r2SCAN+rVV10 gives Ca3TeSe2 (P-3m1) an isochoric heat capacity (50 K) of 49.8 J/(mol K), an isochoric heat capacity (100 K) of 104.4 J/(mol K), an isochoric heat capacity (200 K) of 135.6 J/(mol K), an isochoric heat capacity (298 K) of 142.8 J/(mol K), an isochoric heat capacity (600 K) of 148.2 J/(mol K) and an isochoric heat capacity (1000 K) of 148.8 J/(mol K).

r2SCAN+rVV10 predicts that Bi2Mg2Ba (P-3m1) has an isochoric heat capacity (50 K) of 58.5 J/(mol K), an isochoric heat capacity (100 K) of 93.5 J/(mol K), an isochoric heat capacity (200 K) of 115.0 J/(mol K), an isochoric heat capacity (298 K) of 120.0 J/(mol K), an isochoric heat capacity (600 K) of 123.5 J/(mol K) and an isochoric heat capacity (1000 K) of 124.5 J/(mol K).

r2SCAN+rVV10 predicts that Mg2AgRb3Cl9 (P-3m1) has an energy above hull of 48 meV/atom, a cohesive energy of 3.35 eV/atom, a states at Fermi level of 0.16 per eV per atom, an unenhanced Sommerfeld coefficient of 5.9 mJ/(mol K²) and a density of 3.21 g/cm³.

r2SCAN predicts that Cu2Pd4Ni5 (P-1) has an energy above hull of 80 meV/atom, a cohesive energy of 4.28 eV/atom, a states at Fermi level of 0.86 per eV per atom, an unenhanced Sommerfeld coefficient of 22.3 mJ/(mol K²) and a density of 10.26 g/cm³.

r2SCAN gives Ga2NbTa3C2 (P3m1) an energy above hull of 9 meV/atom, a cohesive energy of 6.99 eV/atom, a states at Fermi level of 0.38 per eV per atom, an unenhanced Sommerfeld coefficient of 7.20 mJ/(mol K²), a density of 11.65 g/cm³ and a formation energy with spin-orbit coupling of -0.587 eV/atom.

PET-MAD, harmonic, at constant volume, on a structure that the potential relaxed and DFT didn't gives ZrZn3S5 (Pmn21) a harmonic heat capacity at 298 K by a learned potential of 203.4 J/(mol K).

PBEsol+DMFT predicts that C49 TiSi2 has an electronic heat capacity coefficient γ of 1.806 mJ/(mol K²). Measurements on TiSi2 (face-centred orthorhombic, Fddd) find a Sommerfeld coefficient of 3.36 mJ/(mol K²) (single crystal, low-temperature heat capacity).

r2SCAN+rVV10 predicts that Y2Ti2O5Te2 (I4/mmm) has an isochoric heat capacity (50 K) of 51 J/(mol K), an isochoric heat capacity (100 K) of 118 J/(mol K), an isochoric heat capacity (200 K) of 195 J/(mol K), an isochoric heat capacity (298 K) of 230 J/(mol K), an isochoric heat capacity (600 K) of 261 J/(mol K) and an isochoric heat capacity (1000 K) of 270 J/(mol K).

r2SCAN gives GaAu6 (R-3) an energy above hull of 56 meV/atom, a cohesive energy of 3.35 eV/atom, a states at Fermi level of 0.29 per eV per atom, an unenhanced Sommerfeld coefficient of 4.83 mJ/(mol K²), a density of 17.02 g/cm³ and a formation energy with spin-orbit coupling of -0.011 eV/atom.

r2SCAN, harmonic gives Mn4YC4 (I4/m) a most imaginary phonon (negative, or 0 if there is none) by r2SCAN of 0 cm⁻¹, a top of the phonon spectrum by r2SCAN of 751 cm⁻¹, a mean phonon frequency by r2SCAN of 373 cm⁻¹, a ratio of the lowest phonon gap's upper edge to its lower (1 if there is no gap) by r2SCAN of 1.17, a zero-point energy by r2SCAN of 69.4 meV per atom and a vibrational entropy at 298 K by r2SCAN of 162.9 J/(mol K).

PBEsol+DMFT gives Al2PdNi (P21) an electronic heat capacity coefficient γ of 3.216 mJ/(mol K²).

r2SCAN+rVV10 predicts that amorphous silicon aluminum oxynitride (Al/(Si+Al) = 0.3, N/(N+O) = 0.67) (remark: a learned potential made the glass) has a vibrational entropy at 300 K of 1.36 k_B per atom and a zero-point energy of 105 meV/atom.